r²SCAN predicts that Ti8Al4CO3 (space group P-3m1, no. 164) (remark: metallic, and in good metals electrons carry most of the heat) has a bulk modulus divided by modulus of rigidity of 1.55, a longitudinal sound velocity of 8.26 km s⁻¹, a transverse sound velocity of 4.86 km s⁻¹, an average speed of sound of 5.39 km s⁻¹, a Debye temp. of 681 K and a minimum lattice thermal conductivity of 1.8 W/mK.

r²SCAN predicts that Ba4PtSi3 (space group Pmm2, no. 25) (remark: metallic, and in good metals electrons carry most of the heat) has a bulk modulus divided by modulus of rigidity of 2.24, a longitudinal sound velocity of 3.12 km s⁻¹, a transverse sound velocity of 1.65 km s⁻¹, an average speed of sound of 1.84 km s⁻¹, a Debye temp. of 173 K and a minimum lattice thermal conductivity of 0.36 W/mK.

r²SCAN gives Ba2HoSbO6 (space group Fm-3m) a bulk modulus divided by modulus of rigidity of 1.64, a longitudinal sound velocity of 6.05 km s⁻¹, a transverse sound velocity of 3.51 km s⁻¹, an average speed of sound of 3.89 km s⁻¹, a Debye temp. of 471 K and a minimum lattice thermal conductivity of 1.2 W/mK.

r²SCAN predicts that Y8Si5As (space group I-4, no. 82) (remark: metallic, and in good metals electrons carry most of the heat) has a bulk modulus divided by modulus of rigidity of 1.66, a longitudinal sound velocity of 5.41 km s⁻¹, a transverse sound velocity of 3.13 km s⁻¹, an average speed of sound of 3.47 km s⁻¹, a Debye temp. of 358 K and a minimum lattice thermal conductivity of 0.78 W/mK.